DFT results

## KEuCu₂F₈ (space group I422, tetragonal)
r²SCAN results
electron mass m* in the basal (ab) plane: 18 m0

## Mn₃ClF₅ (space group Cmmm, orthorhombic)
r²SCAN+U results
effective electron mass in the b direction: 0.48 m0
electron mass parallel to the a-axis: 0.52 m0
electron effective mass along the c axis: 0.53 m0

## Cs₂SrSnBr₆ (space group P4/mmm, tetragonal)
r²SCAN+rVV10 results
electron mass m* in the basal (ab) plane: 0.19 m0
electron effective mass along the c axis: 25 m0

## zinc dinitrate (space group R3, rhombohedral)
r²SCAN+rVV10 results
electron mass m* in the basal (ab) plane: 0.84 m0

## C₅H₁₃ClN₂O₂ (space group P2₁, monoclinic)
r²SCAN+rVV10 results
effective electron mass in the b direction: 3.9 m0
electron mass parallel to the a-axis: 6.9 m0

## C₇H₁₁NO₅ (space group P1̄, triclinic)
r²SCAN+rVV10 results
electron mass parallel to the a-axis: 3.2 m0
electron effective mass m* along a direction tilted 4° from the reciprocal axis b*: 38 m0

## BiCrAsO6 (space group C2)
r²SCAN+U results
electron effective mass in a direction tilted 12 degrees from the perpendicular to the ab plane: 2.7 m0
electron effective mass at 12° from the a axis: 11 m0
effective electron mass in the b direction: 23 m0

## Zr2ON2 (space group P1)
r²SCAN results
m_e* at 9° from [111̄]: 0.68 m0
m_e* at 27° from [101]: 0.70 m0
electron effective mass m* along a direction tilted 21° from the reciprocal axis b*: 0.76 m0

## In₂GeTe (space group I4̄2d, tetragonal)
r²SCAN+rVV10 results
electron mass m* in the basal (ab) plane: 0.025 m0
electron effective mass along the c axis: 0.032 m0

## Rb₄IO₅ (space group I4, tetragonal)
r²SCAN results
electron mass m* in the basal (ab) plane: 5.8 m0
electron effective mass along the c axis: 2.3 m0

## Ac₃Al₅SnO₁₄ (space group P321, trigonal)
r²SCAN results
electron mass m* in the basal (ab) plane: 0.42 m0
electron effective mass along the c axis: 0.39 m0

## KCeON (space group R3m, rhombohedral)
r²SCAN results
electron mass m* in the basal (ab) plane: 10 m0

## KMn(HSO₄)(SO₄)·2H₂O (space group P1, triclinic)
r²SCAN+U results
m_e* at 14° from [11̄1̄]: 0.51 m0
m_e* at 9° from [011̄]: 0.53 m0
m_e* at 26° from [111]: 0.56 m0

## Cs₂SBr₄ (space group I4/mmm, tetragonal)
r²SCAN+rVV10 results
electron mass m* in the basal (ab) plane: 0.51 m0

## C₁₄H₁₂CuN₄O₄ (space group C2/c, monoclinic)
r²SCAN+rVV10 results
electron mass parallel to the a-axis: 13 m0

## C₆H₁₂PN₃S (space group R3m, rhombohedral)
r²SCAN+rVV10 results
electron mass m* in the basal (ab) plane: 1.2 m0
electron effective mass along the c axis: 0.80 m0